Calculated properties

Within r2SCAN+rVV10, a Ba2ZnN2(001) (I4/mmm)/ZnSiAs2(101) (I-42d) junction is found to have an interface separation energy of 0.89 J/m2, a shortest interfacial contact distance of 1.91 Å and a potential step due to the interface dipole of -3.06 eV.
Fm-3m NaI(110) on C2/m BaBiO3(111) was studied in r2SCAN+rVV10, where its interface separation energy equals 0.56 J/m2, its shortest interfacial contact distance equals 2.23 Å and its potential step due to the interface dipole equals -0.32 eV.
Within r2SCAN+rVV10, a PbS(100) (Fm-3m)/Sr2TiO4(001) (I4/mmm) junction is found to have an interface separation energy of 0.59 J/m2, a shortest interfacial contact distance of 2.38 Å and a potential step due to the interface dipole of 1.68 eV.
Within r2SCAN+rVV10, a MoTe2(0001) (P63/mmc)/CdTe(111)B (F-43m) junction is found to have an interface separation energy of 0.35 J/m2, a shortest interfacial contact distance of 2.86 Å and a potential step due to the interface dipole of -0.51 eV.
a GeTe(110) (Fm-3m)/CaZrO3(001) (Pnma) junction was studied in r2SCAN+rVV10, where its interface separation energy equals 0.92 J/m2 and its shortest interfacial contact distance equals 1.92 Å.
Within r2SCAN+rVV10, Fm-3m Li2S(110) on Pnma GdScO3(001) is found to have an interface separation energy of 1.39 J/m2 and a shortest interfacial contact distance of 1.92 Å.
Within r2SCAN+rVV10, a film of Tl(0001) on Pd-terminated PdCoO2(0001) is found to have a work of interfacial separation per unit area of 3.10 J/m2, a min(W_sep, 2γ_metal) of 0.94 J/m2, a contact angle of 0 ° and an interfacial distance of 2.20 Å.
R-3c CaCO3(10-14) on R-3c Al2O3(11-23) was studied in r2SCAN+rVV10, where its interface separation energy equals 1.61 J/m2, its shortest interfacial contact distance equals 1.76 Å and its potential step due to the interface dipole equals 1.13 eV.
a TiSi2(001) (Fddd)/BaCu2O2(001) (I41/amd) junction was studied in r2SCAN+rVV10 (remark: this method failed a lab check: work of separation), where its interface separation energy equals 1.92 J/m2.
an Ag2ZnSnS4(001) (I-42m)/BP(110) (F-43m) junction was studied in r2SCAN+rVV10, where its interface separation energy equals 0.57 J/m2, its shortest interfacial contact distance equals 2.34 Å and its potential step due to the interface dipole equals 0.01 eV.
a ZrRu(110) (Pm-3m)/LaCuO3(10-14) (R-3c) junction was studied in r2SCAN+rVV10, where its interface separation energy equals 5.36 J/m2, its shortest interfacial contact distance equals 1.99 Å and its V_CPD equals -1.63 eV.
an Ag2ZnSnS4(001) (I-42m)/CaMoO4(001) (I41/a) junction was studied in r2SCAN+rVV10, where its interface separation energy equals 0.508 J/m2, its shortest interfacial contact distance equals 2.52 Å and its potential step due to the interface dipole equals 0.472 eV.
I-4 ZnIn2Te4(100) on Pn-3m Cu2O(110) was studied in r2SCAN+rVV10, where its interface separation energy equals 0.593 J/m2, its shortest interfacial contact distance equals 2.45 Å and its potential step due to the interface dipole equals 0.945 eV.
Within r2SCAN+rVV10, a ZnP2(001) (P43212)/MgF2(110) (P42/mnm) junction is found to have an interface separation energy of 0.299 J/m2, a shortest interfacial contact distance of 2.19 Å and a potential step due to the interface dipole of 0.119 eV.
Within r2SCAN+rVV10, a W(100) (Im-3m)/TiAlN2(001) (P4/mmm) [rock salt (100)] junction is found to have an interface separation energy of 3.89 J/m2, a shortest interfacial contact distance of 2.27 Å and a V_CPD of 2.54 eV.
Within r2SCAN+rVV10, P-3m1 MgCl2(0001) on I-42d AgInSe2(103), fit 2 is found to have an interface separation energy of 0.139 J/m2, a shortest interfacial contact distance of 3.38 Å and a potential step due to the interface dipole of -0.0504 eV.
a LaZn5(0001) (P6/mmm)/FeBO3(0001) (R-3c) junction was studied in r2SCAN+rVV10 (remark: this method failed a lab check: work of separation), where its interface separation energy equals 1.88 J/m2.
a SrMg2Bi2(0001) (P-3m1)/Sb2Te3(0001) (R-3m) junction was studied in r2SCAN+rVV10, where its interface separation energy equals 0.420 J/m2, its shortest interfacial contact distance equals 3.00 Å and its potential step due to the interface dipole equals -0.168 eV.
Within r2SCAN+rVV10, I4/mmm K2HgO2(001) on F-43m ZnSe(110) is found to have an interface separation energy of 0.181 J/m2, a shortest interfacial contact distance of 3.28 Å and a potential step due to the interface dipole of -0.458 eV.
a film of K(110) on Al-terminated LiAlO2(101) was studied in r2SCAN+rVV10 (remark: this method failed a lab check: a work of adhesion's change between two substrates), where its work of interfacial separation per unit area equals 1.06 J/m2, its min(W_sep, 2γ_metal) equals 0.265 J/m2 and its contact angle equals 0 °.
Within r2SCAN+rVV10, a DyNiSb(110) (F-43m)/GeSe(100) (Pnma) junction, lattice match 2 is found to have an interface separation energy of 1.02 J/m2, a shortest interfacial contact distance of 2.33 Å and a potential step due to the interface dipole of -0.337 eV.